Mg3ZnSe4 [P4/mmm] by AM05 -> cell volume V 161.8 Å³, number of atoms in the cell 8, volume per atom 20.22 Å³
KLuS2 [R-3m] by DFT-PBE -> cell volume (hexagonal axes) 300.5 Å³, number of formula units Z 3
monoclinic As<sub>3</sub>Ge<sub>2</sub>Li [Cc, #9] by DFT-r2SCAN -> conventional cell volume (Z = 4) 549.4 Å³, volume per atom 22.89 Å³
tetragonal BaSi<sub>3</sub>Zn<sub>4</sub> [P4/mmm, #123] by DFT-PBE -> unit-cell volume 154.7 Å³, number of atoms in the cell 8
rhombohedral GaMg<sub>5</sub> [R32, #155] by PET-MAD-S 1.6 (machine-learned potential) -> unit cell volume (hexagonal axes) 383.3 Å³, number of formula units Z 3, volume per atom 21.30 Å³
tetragonal AuPdTi [I4mm, #107] by SevenNet-0 (machine-learned potential) -> volume of the unit cell (6 atoms) 98.39 Å³
IrPb [Cmcm] by MACE-MPA-0 (machine-learned potential) -> unit cell volume 173.4 Å³, number of formula units Z 4, volume per atom 21.68 Å³
hexagonal IrSiTi [P-62m, #189] by SCAN+rVV10 -> volume of the conventional unit cell (Z = 3) 127.0 Å³, volume per atom 14.11 Å³